Simulation summary

Q: What does r2SCAN+DMFT at 600 K with a fixed double counting give for orthorhombic TiIrZn intermetallic [Pnma] (double counting: fixed, bands: r2scan, kelvin: 600)?
A: The magnetic-ion share of the DMFT DOS at the gap edge where that share is smaller (0 if gapless or if a wide band sets the gap) is 0.00 %.

Task: estimate the GGA-PBEsol result for ZnCo2O4 [Fd-3m].
Answer: formation enthalpy -1.27 eV atom⁻¹

Q: What does r²SCAN give for orthorhombic LaY2Rh2 intermetallic [Cmcm]?
A: The Vzz(La) is -5.48 ×10²¹ V/m², the quadrupole asymmetry parameter for lanthanum is 0.22, the magnitude of e²qQ/h at the La site is 27.3 MHz, the highest La NQR frequency is 5.82 MHz, the Vzz(Y) is 6.49 ×10²¹ V/m² and the quadrupole asymmetry parameter for yttrium is 0.01.

Task: estimate the SCAN result for cubic CsSrH3 (cesium strontium hydride) [Pm-3m].
Answer: calculated minimum direct band gap 3.22 eV

Task: estimate the r2SCAN+rVV10 result for triclinic BaCu2SnSeS3 [P1] (temp. 300 K).
Answer: cutoff frequency for 50% of the phonon heat transport in 100 nm grains 39 1/cm and cutoff frequency for 90% of the phonon heat transport in 100 nm grains 89 1/cm

Task: estimate the GGA-PBEsol result for monoclinic La3Y2Hf5N10 (lanthanum yttrium hafnium nitride) [C2/m].
Answer: net magnetic moment μ 0.00 μB/atom

Task: estimate the r²SCAN result for a (100)-oriented surface of orthorhombic BaBiO(BO3) [Pnma] (top layer BiO3B, then O).
Answer: calculated Eg(surface) 3.56 eV

Task: estimate the r²SCAN result for the (101) surface of Ba3Ga3Si [Imm2] (ending in half a plane of Ba over Ga, Ba and Si and, on the other side, ending in half a plane of Ba over Ga, Ba and Ga).
Answer: averaged surface energy E_surf 0.70 J/m2 and isotropic part of the mean tensile surface stress 0.4 N/m

Task: estimate the r²SCAN result for monoclinic BiWSbO6 [C2].
Answer: frequency of the highest polar LO mode 1005 1/cm

Task: estimate the r²SCAN result for iridium-193 Mössbauer spectra of tetragonal Ce2Ir4GeSi3 [P-4m2].
Answer: average isomer shift relative to Ir metal 0.57 mm/s

Task: estimate the r²SCAN result for BiGaCrO6 [P42nm].
Answer: formation enthalpy -1.61 eV atom⁻¹

Task: estimate the r²SCAN result for tetragonal Zr5In4Al intermetallic [P4/mmm].
Answer: mean atomic volume 21.4 Å³ per atom

Q: What does EAM (force field) give for Ni3Pd [I4/mmm]?
A: The bulk modulus B is 157 GPa.

Q: What does r²SCAN give for a (100)-oriented surface of orthorhombic ScCr6Ge6 (scandium chromium germanide) [Amm2] (top layer 2 Ge, then Ge)?
A: The WF is 4.98 eV.

Q: What does r2SCAN+rVV10 give for monoclinic K2Er2NpSe6 (potassium erbium neptunium selenide) [C2/m] (remark: 4f levels left out)?
A: The energy above the convex hull is 20 meV/atom, the D_calc is 5.56 g/cm3 and the total magnetization excluding 4f moments is 0.00 μB per formula unit.

Q: What does r²SCAN give for tetragonal La2NiIr4Si3 (lanthanum nickel iridium silicide) [P-4m2]?
A: The mean Bader charge on lanthanum atoms is 1.62 e, the mean Bader charge on nickel atoms is 0.08 e, the mean Bader charge on iridium atoms is -1.47 e and the mean Bader charge on silicon atoms is 0.86 e.